DFT results

Crystal; Symmetry; Functional; Result
RhIr2Te6 (rhodium iridium telluride); C2/m; optB86b-vdW; "volume of the conventional unit cell 435.1 Å³; number of formula units Z 2; volume per atom 24.17 Å³"
hcp Gd; P6_3/mmc; AM05; "volume of the conventional unit cell 62.38 Å³; number of atoms in the cell 2"